Calculations on silver yttrium molybdate (YAgMo2O8) (No. 12) with r²SCAN yield an electron density of states mass of 2.8 m_e, an effective density of conduction states at 300 K of 1.1e+20 per cm³, a distance to the next conduction band of 0.12 eV, a hole mass of 2.6 m_e, a hole density of states mass of 5.8 m_e and an effective density of valence states at 300 K of 3.5e+20 per cm³. With r²SCAN+rVV10, we obtain for C3H16N6O2S3 (No. 15) an electron density of states mass of 6.4 m_e, an effective density of conduction states at 300 K of 4.1e+20 per cm³, a distance to the next conduction band of 0.03 eV, a hole mass of 22 m_e, a hole density of states mass of 17 m_e and an effective density of valence states at 300 K of 1.7e+21 per cm³. Calculations on C11H14N4O7 (No. 2) with r²SCAN+rVV10 yield an electron density of states mass of 11 m_e, an effective density of conduction states at 300 K of 8.5e+20 per cm³, a distance to the next conduction band of 0.12 eV, a hole mass of 8.0 m_e, a hole density of states mass of 8.1 m_e and an effective density of valence states at 300 K of 5.8e+20 per cm³. With r²SCAN+rVV10, we obtain for BaAu2F12 (No. 115) an electron density of states mass of 2.6 m_e, an effective density of conduction states at 300 K of 1.1e+20 per cm³, a distance to the next conduction band of 0.00 eV, a hole mass of 3.9 m_e, a hole density of states mass of 11 m_e and an effective density of valence states at 300 K of 9.6e+20 per cm³. With r²SCAN+rVV10, we obtain for C26H32Cl2MnN4O2 (No. 2) an electron density of states mass of 5.4 m_e, an effective density of conduction states at 300 K of 3.2e+20 per cm³, a distance to the next conduction band of its spin of 0.00 eV, a distance to the conduction bottom of the other spin of 0.03 eV, a hole mass of 4.4 m_e and a hole density of states mass of 4.0 m_e. With r²SCAN, we obtain for LiGeSbSe3 (No. 156) an electron density of states mass of 0.48 m_e, an effective density of conduction states at 300 K of 8.3e+18 per cm³, a distance to the next conduction band of 0.57 eV, a hole mass of 0.61 m_e, a hole density of states mass of 1.5 m_e and an effective density of valence states at 300 K of 4.4e+19 per cm³. With r²SCAN+rVV10, we obtain for C12H8Ag2FeN8 (No. 15) an electron density of states mass of 7.5 m_e, an effective density of conduction states at 300 K of 5.1e+20 per cm³, a distance to the next conduction band of 0.00 eV, a hole mass of 8.8 m_e, a hole density of states mass of 8.7 m_e and an effective density of valence states at 300 K of 6.4e+20 per cm³. Calculations on BaSiB2Se6 (No. 1) with r²SCAN yield an electron density of states mass of 0.78 m_e, an effective density of conduction states at 300 K of 1.7e+19 per cm³, a distance to the next conduction band of 0.32 eV, a hole mass of 1.6 m_e, a hole density of states mass of 5.1 m_e and an effective density of valence states at 300 K of 2.9e+20 per cm³. Calculations on FrWF6 (No. 15) with r²SCAN+U yield an electron density of states mass of 20 m_e, an effective density of conduction states at 300 K of 2.2e+21 per cm³, a distance to the next conduction band of its spin of 0.00 eV, a distance to the conduction bottom of the other spin of 0.47 eV, a hole density of states mass of 18 m_e and an effective density of valence states at 300 K of 1.9e+21 per cm³. With r²SCAN+U+rVV10, we obtain for NiZrBr6 (No. 162) an electron density of states mass of 29 m_e, an effective density of conduction states at 300 K of 4e+21 per cm³, a distance to the next conduction band of its spin of 0.00 eV, a hole mass of 1.9 m_e, a hole density of states mass of 2.8 m_e and an effective density of valence states at 300 K of 1.2e+20 per cm³. With r²SCAN+rVV10, we obtain for MgInGaSe4 (No. 82) an electron density of states mass of 0.21 m_e, an effective density of conduction states at 300 K of 2.4e+18 per cm³, a distance to the next conduction band of 1.17 eV, a hole mass of 1.6 m_e, a hole density of states mass of 5.8 m_e and an effective density of valence states at 300 K of 3.5e+20 per cm³. With r²SCAN+U+rVV10, we obtain for diamminenickel(II) chloride (Ni(NH3)2Cl2) (No. 12) an electron density of states mass of 11 m_e, an effective density of conduction states at 300 K of 8.8e+20 per cm³, a distance to the next conduction band of its spin of 0.47 eV, a hole mass of 5.2 m_e, a hole density of states mass of 10 m_e and an effective density of valence states at 300 K of 8e+20 per cm³. Calculations on SrAg2FeF8 (P2/m) with r²SCAN+U yield an electron density of states mass of 6.0 m_e, an effective density of conduction states at 300 K of 3.7e+20 per cm³, a distance to the next conduction band of its spin of 2.08 eV, a hole mass of 11 m_e, a hole density of states mass of 12 m_e and an effective density of valence states at 300 K of 1e+21 per cm³. Calculations on ThSn2O6 (C2/m) with r²SCAN yield an electron density of states mass of 0.42 m_e, an effective density of conduction states at 300 K of 6.8e+18 per cm³, a distance to the next conduction band of 1.86 eV, a hole mass of 5.0 m_e, a hole density of states mass of 8.6 m_e and an effective density of valence states at 300 K of 6.4e+20 per cm³. Calculations on C10H13N3O6 (No. 1) with r²SCAN+rVV10 yield an electron density of states mass of 7.4 m_e, an effective density of conduction states at 300 K of 5.1e+20 per cm³, a distance to the next conduction band of 0.04 eV, a hole mass of 8.2 m_e, a hole density of states mass of 12 m_e and an effective density of valence states at 300 K of 1e+21 per cm³. Calculations on Rb2HI (No. 166) with r²SCAN+rVV10 yield an electron density of states mass of 0.51 m_e, an effective density of conduction states at 300 K of 9.1e+18 per cm³, a distance to the next conduction band of 1.45 eV, a hole mass of 8.1 m_e, a hole density of states mass of 19 m_e and an effective density of valence states at 300 K of 2.1e+21 per cm³. Calculations on Ag2CuPSe4 (I-4) with r²SCAN yield an electron density of states mass of 0.11 m_e, an effective density of conduction states at 300 K of 8.8e+17 per cm³, a distance to the next conduction band of 1.24 eV, a hole mass of 0.85 m_e, a hole density of states mass of 4.0 m_e and an effective density of valence states at 300 K of 2e+20 per cm³. With r²SCAN+U, we obtain for Ca4CoO6 (No. 167) an electron density of states mass of 6.3 m_e, an effective density of conduction states at 300 K of 3.9e+20 per cm³, a distance to the next conduction band of its spin of 0.04 eV, a hole mass of 6.6 m_e, a hole density of states mass of 7.0 m_e and an effective density of valence states at 300 K of 4.6e+20 per cm³. Calculations on K3PdF6 (No. 14) with r²SCAN yield an electron density of states mass of 7.7 m_e, an effective density of conduction states at 300 K of 5.4e+20 per cm³, a distance to the next conduction band of its spin of 0.00 eV, a distance to the conduction bottom of the other spin of 0.54 eV, a hole mass of 13 m_e and a hole density of states mass of 12 m_e. With r²SCAN, we obtain for SrHfGe2O7 (No. 5) an electron density of states mass of 0.45 m_e, an effective density of conduction states at 300 K of 7.5e+18 per cm³, a distance to the next conduction band of 1.54 eV, a hole mass of 3.0 m_e, a hole density of states mass of 3.9 m_e and an effective density of valence states at 300 K of 2e+20 per cm³. Calculations on NaLiTeCl6 (No. 163) with r²SCAN+rVV10 yield an electron density of states mass of 13 m_e, an effective density of conduction states at 300 K of 1.1e+21 per cm³, a distance to the next conduction band of 0.00 eV, a hole mass of 10 m_e, a hole density of states mass of 20 m_e and an effective density of valence states at 300 K of 2.2e+21 per cm³. With r²SCAN+U, we obtain for Rb2Fe(SO4)2·6H2O Tutton salt an electron density of states mass of 7.5 m_e, an effective density of conduction states at 300 K of 5.1e+20 per cm³, a distance to the next conduction band of its spin of 0.00 eV, a distance to the conduction bottom of the other spin of 0.02 eV, a hole density of states mass of 23 m_e and an effective density of valence states at 300 K of 2.7e+21 per cm³. With r²SCAN+rVV10, we obtain for CsCrP2SeS6 (No. 5) an electron density of states mass of 7.5 m_e, an effective density of conduction states at 300 K of 5.1e+20 per cm³, a distance to the next conduction band of its spin of 0.00 eV, a hole mass of 3.5 m_e, a hole density of states mass of 3.6 m_e and an effective density of valence states at 300 K of 1.7e+20 per cm³. Calculations on Rb3NpF6 (No. 14) with r²SCAN yield an electron density of states mass of 0.34 m_e, an effective density of conduction states at 300 K of 4.9e+18 per cm³, a distance to the next conduction band of its spin of 0.56 eV, a distance to the conduction bottom of the other spin of 0.11 eV, a hole density of states mass of 27 m_e and an effective density of valence states at 300 K of 3.5e+21 per cm³. Calculations on Mg3Ga2Cr12Se24 (No. 119) with r²SCAN yield an electron density of states mass of 0.21 m_e, an effective density of conduction states at 300 K of 2.5e+18 per cm³, a distance to the next conduction band of its spin of 0.65 eV, a distance to the conduction bottom of the other spin of 0.13 eV, a hole mass of 4.7 m_e and a hole density of states mass of 4.2 m_e. Calculations on K6NiSi2O8 (No. 2) with r²SCAN+U yield an electron density of states mass of 7.1 m_e, an effective density of conduction states at 300 K of 4.7e+20 per cm³, a distance to the next conduction band of 0.77 eV, a hole density of states mass of 27 m_e, an effective density of valence states at 300 K of 3.4e+21 per cm³ and a distance to the next valence band of 0.02 eV. Calculations on BaGaAlO4 (No. 5) with r²SCAN yield an electron density of states mass of 0.43 m_e, an effective density of conduction states at 300 K of 7.1e+18 per cm³, a distance to the next conduction band of 1.89 eV, a hole mass of 3.5 m_e, a hole density of states mass of 3.9 m_e and an effective density of valence states at 300 K of 2e+20 per cm³. Calculations on Ag4IBr2Cl (I-42m) with r²SCAN+rVV10 yield an electron density of states mass of 0.24 m_e, an effective density of conduction states at 300 K of 3e+18 per cm³, a distance to the next conduction band of 2.84 eV, a hole mass of 1.3 m_e, a hole density of states mass of 2.4 m_e and an effective density of valence states at 300 K of 9.1e+19 per cm³. With r²SCAN, we obtain for Ba2TaMoN5 (No. 36) an electron density of states mass of 4.0 m_e, an effective density of conduction states at 300 K of 2e+20 per cm³, a distance to the next conduction band of 0.00 eV, a hole mass of 2.1 m_e, a hole density of states mass of 3.9 m_e and an effective density of valence states at 300 K of 1.9e+20 per cm³. Calculations on Y2HgS4 (No. 227) with r²SCAN+rVV10 yield an electron density of states mass of 0.15 m_e, an effective density of conduction states at 300 K of 1.5e+18 per cm³, a distance to the next conduction band of 1.56 eV, a hole mass of 0.96 m_e, a hole density of states mass of 2.5 m_e and an effective density of valence states at 300 K of 9.8e+19 per cm³. With r²SCAN, we obtain for Ba6Sn2N (No. 14) an electron density of states mass of 0.33 m_e, an effective density of conduction states at 300 K of 4.7e+18 per cm³, a distance to the next conduction band of its spin of 0.01 eV, a hole mass of 0.31 m_e and a hole density of states mass of 0.32 m_e. With r²SCAN, we obtain for Cs3NbF8 (P63mc) an electron density of states mass of 45 m_e, an effective density of conduction states at 300 K of 7.6e+21 per cm³, a distance to the next conduction band of 0.00 eV, a hole mass of 14 m_e, a hole density of states mass of 14 m_e and an effective density of valence states at 300 K of 1.3e+21 per cm³.